Within r2SCAN+rVV10 shifted to the HSE06 gap, NpNa₂RbCl₆ [R3] is found to have a n(E ⊥ c) at 589 nm of 1.64 and a refractive index for 589 nm light polarised parallel to the c-axis of 1.65. Within LDA, Mo₇W₅ [P2/m] (remark: doubtful) is found to have a refractive index at 589 nm of 4.123. SnTlRbI₄ [I4mm] was studied in r2SCAN+rVV10 shifted to the HSE06 gap, where its n(E ⊥ c) at 589 nm equals 2.68 and its refractive index for 589 nm light polarised parallel to the c-axis equals 2.56. V₄Ba₃O₁₃ [C2/c] was studied in r2SCAN shifted to the HSE06 gap, where its index of refraction at 589 nm for light polarized 47° from the c-axis equals 1.93, its real part of the refractive index for E ∥ b at 589 nm equals 1.94 and its refractive index at 589 nm for light polarized at 26° to a equals 1.99. Within r2SCAN+rVV10 shifted to the HSE06 gap, BiAgRbBr₆ [C2] is found to have a refractive index at 589 nm for light polarized at 36° to a of 1.94, a real part of the refractive index for E ∥ b at 589 nm of 2.55 and an index of refraction at 589 nm for light polarized 41° from the c-axis of 2.61. Within r2SCAN shifted to the HSE06 gap, SrNa₂GeS₄ [R3c] is found to have a n(E ⊥ c) at 589 nm of 2.13 and a refractive index for 589 nm light polarised parallel to the c-axis of 2.17. CsPO₂S [P1̄] was studied in r2SCAN+rVV10 shifted to the HSE06 gap, where its refractive index at 589 nm for light polarized at 20° to a equals 1.71, its n (λ = 589 nm, E nearly ⊥ ab) equals 1.77 and its refractive index for 589 nm light polarised at an angle of 8° to the b-axis equals 1.78. Within r2SCAN shifted to the HSE06 gap, zinc tin diphosphide (ZnSnP₂) [P4̄m2] is found to have a n(E ⊥ c) at 589 nm of 3.57 and a refractive index for 589 nm light polarised parallel to the c-axis of 3.66. CeCr₃B₄O₁₂ [R32] was studied in r2SCAN+U shifted to the HSE06 gap, where its n(E ⊥ c) at 589 nm equals 1.94 and its refractive index for 589 nm light polarised parallel to the c-axis equals 1.86. Within r2SCAN+rVV10 shifted to the HSE06 gap, Rb2Hg3Br8 [C2/m] is found to have a refractive index at 589 nm for light polarized at 27° to a of 1.82, a real part of the refractive index for E ∥ b at 589 nm of 1.90 and an index of refraction at 589 nm for light polarized 45° from the c-axis of 2.07. Cu₂Mg₂Ca₃Sb₄ [P3̄m1] was studied in r2SCAN+rVV10 shifted to the HSE06 gap, where its n(E ⊥ c) at 589 nm equals 4.26 and its refractive index for 589 nm light polarised parallel to the c-axis equals 3.92. C₄H₁₄N₂O₁₀Te₂V₂ [P2₁/c] was studied in r2SCAN+U+rVV10 shifted to the HSE06 gap, where its real part of the refractive index for E ∥ b at 589 nm equals 1.92, its refractive index at 589 nm for light polarized at 7° to a equals 1.94 and its n (λ = 589 nm, E nearly ⊥ ab) equals 2.02. GaAgGeO₄ [I4̄] was studied in r2SCAN shifted to the HSE06 gap, where its n(E ⊥ c) at 589 nm equals 1.81 and its refractive index for 589 nm light polarised parallel to the c-axis equals 1.78. Within r2SCAN+rVV10 shifted to the HSE06 gap, LaPSe₄ [P2₁/m] is found to have an index of refraction at 589 nm for light polarized 16° from the c-axis of 2.58, a real part of the refractive index for E ∥ b at 589 nm of 2.78 and a refractive index at 589 nm for light polarized at 20° to a of 2.81. In2SeS2 [I41md] was studied in r2SCAN+rVV10 shifted to the HSE06 gap, where its n(E ⊥ c) at 589 nm equals 2.37 and its refractive index for 589 nm light polarised parallel to the c-axis equals 2.41. Fe₇Si₄O₁₆ [P2₁/c] was studied in r2SCAN+U shifted to the HSE06 gap, where its index of refraction at 589 nm for light polarized 28° from the c-axis equals 1.92, its real part of the refractive index for E ∥ b at 589 nm equals 1.97 and its refractive index at 589 nm for light polarized at 27° to a equals 1.97. Within r2SCAN+rVV10 shifted to the HSE06 gap, C₁₂H₁₈N₄ [P2₁/c] is found to have a refractive index at 589 nm for light polarized at 28° to a of 1.72, a real part of the refractive index for E ∥ b at 589 nm of 1.78 and an index of refraction at 589 nm for light polarized 49° from the c-axis of 1.89. HgTl₂Br₄ [C2/m] was studied in r2SCAN+rVV10 shifted to the HSE06 gap, where its refractive index n_a at 589 nm equals 2.28, its real part of the refractive index for E ∥ b at 589 nm equals 2.39 and its refractive index n for 589 nm light polarised normal to (001) equals 2.49. Within r2SCAN+U shifted to the HSE06 gap, V₃Mg₂O₈ [C2/m] is found to have a refractive index at 589 nm for light polarized at 4° to a of 2.08, a real part of the refractive index for E ∥ b at 589 nm of 2.26 and a n (λ = 589 nm, E nearly ⊥ ab) of 2.53. Within r2SCAN+rVV10 shifted to the HSE06 gap, USr₂Cs₃S₆ [C2/m] is found to have a refractive index n for 589 nm light polarised normal to (001) of 2.11, a refractive index n_a at 589 nm of 2.13 and a real part of the refractive index for E ∥ b at 589 nm of 2.14. ScCsTe₂ [R3̄m] was studied in r2SCAN shifted to the HSE06 gap + SOC, where its n(E ⊥ c) at 589 nm equals 3.46 and its refractive index for 589 nm light polarised parallel to the c-axis equals 2.91. Cs2CdSn [Cmcm] was studied in r2SCAN shifted to the HSE06 gap, where its refractive index n_a at 589 nm equals 2.76, its real part of the refractive index for E ∥ b at 589 nm equals 4.24 and its refractive index for 589 nm light polarised parallel to the c-axis equals 3.91. CoMgKH₆ [P312] was studied in r2SCAN shifted to the HSE06 gap, where its n(E ⊥ c) at 589 nm equals 1.78 and its refractive index for 589 nm light polarised parallel to the c-axis equals 1.72. Within r2SCAN+rVV10 shifted to the HSE06 gap, BaPtCl6 [R-3m] is found to have a n(E ⊥ c) at 589 nm of 2.20 and a refractive index for 589 nm light polarised parallel to the c-axis of 2.35. iron tetraphosphide (FeP₄) [C2/c] was studied in r2SCAN shifted to the HSE06 gap, where its real part of the refractive index for E ∥ b at 589 nm equals 3.91, its refractive index at 589 nm for light polarized at 7° to a equals 3.93 and its n (λ = 589 nm, E nearly ⊥ ab) equals 4.50. Dy₆TeO₁₂ [R3̄] was studied in r2SCAN shifted to the HSE06 gap, where its n(E ⊥ c) at 589 nm equals 1.96 and its refractive index for 589 nm light polarised parallel to the c-axis equals 1.94. Within r2SCAN+rVV10 shifted to the HSE06 gap, Bi₃Mg₆Sb [Cmc2₁] is found to have a refractive index n_a at 589 nm of 4.47, a real part of the refractive index for E ∥ b at 589 nm of 4.54 and a refractive index for 589 nm light polarised parallel to the c-axis of 4.65. Within r2SCAN shifted to the HSE06 gap, Sr2AlH7 [C2/c] is found to have an index of refraction at 589 nm for light polarized 14° from the c-axis of 1.99, a real part of the refractive index for E ∥ b at 589 nm of 2.01 and a refractive index at 589 nm for light polarized at 11° to a of 2.03. PuNiLaO₆ [P3̄1c] was studied in r2SCAN+U shifted to the HSE06 gap, where its n(E ⊥ c) at 589 nm equals 2.49 and its refractive index for 589 nm light polarised parallel to the c-axis equals 2.35. In₂CdSe₃S [P1] was studied in r2SCAN+rVV10 shifted to the HSE06 gap, where its refractive index for 589 nm light polarised at an angle of 56° to the b-axis equals 2.80, its index of refraction at 589 nm for light polarized 30° from the c-axis equals 2.88 and its refractive index for 589 nm light polarised at an angle of 35° to the b-axis equals 2.89. AlInLi₂Te₄ [I4̄] was studied in r2SCAN+rVV10 shifted to the HSE06 gap, where its n(E ⊥ c) at 589 nm equals 2.72 and its refractive index for 589 nm light polarised parallel to the c-axis equals 2.75. Within r2SCAN+rVV10 shifted to the HSE06 gap, C₁₃H₁₁CuN₃O₂S [P1̄] is found to have a refractive index at 589 nm for light polarized at 33° to a of 1.73, a refractive index for 589 nm light polarised at an angle of 12° to the b-axis of 1.94 and an index of refraction at 589 nm for light polarized 52° from the c-axis of 2.10.